Simulation summary

Within r²SCAN, CoC2N4H2 (Pnnm) is found to have a mean on site force constant (Co) of 153 N/m, a mean on site force constant (C) of 921 N/m, a mean on site force constant (N) of 611 N/m and a mean on site force constant (H) of 254 N/m.
Within r²SCAN, the KLiS(11-20) surface (P6_3/mmc) (t_film = 8.3 Å) is found to have a surface electron affinity of 1.40 eV.
Within GGA-PBEsol, CSiTa2 (Immm) is found to have a lowest optical phonon at the zone centre (negative if imaginary) of 122.1 cm⁻¹.
CaGa4La (Immm) was studied in r²SCAN, where its colour CIELAB (L*) equals 73, its colour CIELAB (a*) equals 5, its colour CIELAB (b*) equals 0.00 and its colour CIELAB (C*) equals 5.